compound; space group; case; functional; result; lab value
MgMn2P2; P-3m1; -; PBEsol+DMFT; electronic specific-heat coefficient γ 45.495 mJ/(mol K²); -
Hf3Pt3Ti2; P63/mcm; -; DFT-r2SCAN; "E above hull 0.0 meV atom⁻¹; cohesive energy per atom 6.68 eV per atom; total DOS at the Fermi energy 0.66 per eV per atom; band value of the electronic specific heat coefficient 12.40 mJ/(mol K²); mass per unit volume 14.04 g/cc; ΔHf (incl. SOC) -1.008 eV per atom"; -
B2Ta3; P4/mbm; -; PBEsol, harmonic; "top-to-bottom frequency ratio of the lowest-lying gap in the PBEsol phonon spectrum (1 when there is no gap) 2.11; ZPE (PBEsol) 59.1 meV atom⁻¹; vibrational contribution to the entropy at T = 298 K from DFT-PBEsol 109.0 J/(mol K)"; -
Au2Cd2CuInY3; Amm2; -; DFT-r2SCAN; "E above hull 0.0 meV atom⁻¹; cohesive energy per atom 3.75 eV per atom; total DOS at the Fermi energy 0.65 per eV per atom; band value of the electronic specific heat coefficient 13.77 mJ/(mol K²); mass per unit volume 8.95 g/cc; ΔHf (incl. SOC) -0.701 eV per atom"; -
BaMn2O8P2; R-3; -; r2SCAN+U; "50 K vibrational entropy 21 J/(mol K); 100 K vibrational entropy 70 J/(mol K); 200 K vibrational entropy 170 J/(mol K); 298 K vibrational entropy 251 J/(mol K); 600 K vibrational entropy 433 J/(mol K); 1000 K vibrational entropy 585 J/(mol K)"; -
Nb2PtV3; P63/mmc; -; DFT-r2SCAN; "E above hull 10 meV atom⁻¹; cohesive energy per atom 5.78 eV per atom; total DOS at the Fermi energy 0.95 per eV per atom; band value of the electronic specific heat coefficient 13.38 mJ/(mol K²); mass per unit volume 9.66 g/cc; ΔHf (incl. SOC) -0.360 eV per atom"; -
Ti2TaAu; Ama2; -; PBEsol+DMFT; electronic specific-heat coefficient γ 9.492 mJ/(mol K²); -
Co3NiPd(001) slab; Cmcm; film thickness 4.0 Å; PBEsol+DMFT; electronic specific-heat coefficient γ 137.30 mJ/(mol K²); -
FeNiRh4; Pmmm; -; DFT-r2SCAN; "E above hull 88 meV atom⁻¹; cohesive energy per atom 5.18 eV per atom; total DOS at the Fermi energy 1.18 per eV per atom; band value of the electronic specific heat coefficient 16.62 mJ/(mol K²); mass per unit volume 11.13 g/cc"; -
Co3MgZr2; P4/mmm; -; DFT-r2SCAN; "E above hull 57 meV atom⁻¹; cohesive energy per atom 4.72 eV per atom; total DOS at the Fermi energy 0.38 per eV per atom; band value of the electronic specific heat coefficient 5.40 mJ/(mol K²); mass per unit volume 6.68 g/cc"; -
Ag2Al; P21/m; -; DFT-r2SCAN; "E above hull 11 meV atom⁻¹; cohesive energy per atom 3.16 eV per atom; total DOS at the Fermi energy 0.25 per eV per atom; band value of the electronic specific heat coefficient 1.77 mJ/(mol K²); mass per unit volume 8.11 g/cc"; Ag2Al (Mg type (hP2), P63/mmc): density 8.12 g/cm³
CrRh6Sn; P4/mmm; -; PBEsol+DMFT; electronic specific-heat coefficient γ 21.208 mJ/(mol K²); -